Simulation summary

crystal & space group & case & theory & calculated energy gap [eV] \\
\hline
O6 Sr2 U1 Zn1 & Fm$\bar{3}$m & - & GGA-PBEsol & 1.7 \\
CdGe$_{x}$Si$_{1-x}$P$_{2}$ (x = 0.625) & I$\bar{4}$2d & configurationally random alloy & HSE & 2.0 \\
C1 N1 V1 Zr1 & R$\bar{3}$m & - & HSE & 0.0 \\
Ag3 Cl2 F6 U1 & C2/m & - & r2SCAN+U & 1.9 \\
Bi1 I6 In1 Rb2 & R3 & under 2 GPa pressure & TASK & 1.4 \\
N8 Ti7 W1 & Fm$\bar{3}$m & - & HSE & 0.0 \\
Al3 Ga2 N1 P4 & R3m & - & B1WC & 1.2 \\
Cl8 H2 Sb1 Tl1 & P$\bar{1}$ & - & r2SCAN+rVV10 & 2.4 \\